DFT results

| Compound | Space group | Method | Total magnetic moment [μB/formula unit] |
|---|---|---|---|
| CsAuHg | Cmcm, no. 63 | DFT-r2SCAN | 0.00 |